First-principles data

DFT-r2SCAN run on CdInF5 [C2/c, No. 15] finished: mean Bader charge (Cd) = 1.56 e, mean Bader charge (In) = 2.22 e, mean Bader charge (F) = -0.76 e
DFT-r2SCAN run on Cu3ZnTe4 [P-43m, No. 215] finished: field gradient Vzz (Cu) = -1.36 ×10²¹ V/m², field gradient's asymmetry (Cu) = 0.00, quadrupole coupling size (Cu) = 7.23 MHz, highest NQR line (Cu) = 3.62 MHz, field gradient Vzz (Zn) = 0.00 ×10²¹ V/m², field gradient Vzz (Te) = 1.95 ×10²¹ V/m²